Compound	Space group	Functional	Remark	Result
KMg₇Zn₁₅GaN₁₆	P3m1	r2SCANh	-	magnetic moment 0.00 μB/formula unit
MoOF₄	I4	r²SCAN	-	net moment 0.00 μB/formula unit
CoSi	R-3m	r²SCAN	another spin order may be lower	magnetic moment 0.89 μB per formula unit
Fe₅O₃F₇	C2	r2SCAN+U	-	net moment per formula unit 0.00 μB
MnPdPt4	C2/m	PBEsol+SOC	not the ground state	total magnetic moment 4.21 μB/formula unit
BiVF₆	R-3	HSE06	another spin order may be lower	magnetic moment 2.0 μB/formula unit
Cu₃In	Pm-3m	r2SCAN+rVV10	-	magnetic moment 0.00 μB/formula unit
CuAl(SO₄)₂Cl·14H₂O	P-1	r2SCAN+rVV10	-	magnetic moment 1.00 μB per formula unit